Simulation summary

Within HSE06 hybrid DFT, an oxygen monovacancy adjacent to lutetium on the hafnium site in monoclinic HfO2 is found to have a binding energy of the complex for Fermi level at the host's own trapped hole's level (energy cost of separating the pair) of 0.25 eV, a binding energy of the complex for EF at midgap (energy cost of separating the pair) of 0.77 eV, a binding energy of the complex for EF at the CBM (energy cost of separating the pair) of -0.32 eV and a binding energy of the complex for neutral pair from neutral constituents (energy cost of separating the pair) of 4.03 eV.

Silicon on the aluminum site adjacent to hafnium on the aluminum site in 2H-AlN was studied in PBE0, where its binding energy of the complex for (Hf_Al-Si_Al)^{+2} formed from Hf_Al^{+1} + Si_Al^{+1} (energy cost of separating the pair) equals -0.50 eV, its binding energy of the complex for (Hf_Al-Si_Al)^{+1} formed from Hf_Al^{0} + Si_Al^{+1} (energy cost of separating the pair) equals 0.12 eV and its binding energy of the complex for (Hf_Al-Si_Al)^{0} formed from Hf_Al^{-1} + Si_Al^{+1} (energy cost of separating the pair) equals 0.92 eV.

The lithium interstitial adjacent to a silicon monovacancy in alpha-quartz SiO2 was studied in HSE06 hybrid DFT (remark: the host may rearrange around v_Si–Li_i(+1)), where its binding energy of the complex for (V_Si-Li_i)^{+1} formed from V_Si^{0} + Li_i^{+1} (energy cost of separating the pair) equals -0.09 eV.

Within HSE06 hybrid DFT, a silicon monovacancy adjacent to phosphorus on the silicon site in β-SiC (remark: P_Si–v_Si can rearrange into a lower defect; v_Si can rearrange into a lower defect) is found to have a binding energy of the complex for EF at midgap (energy cost of separating the pair) of 0.32 eV, a binding energy of the complex for EF at the CBM (energy cost of separating the pair) of 0.90 eV and a binding energy of the complex for neutral pair from neutral constituents (energy cost of separating the pair) of 1.43 eV.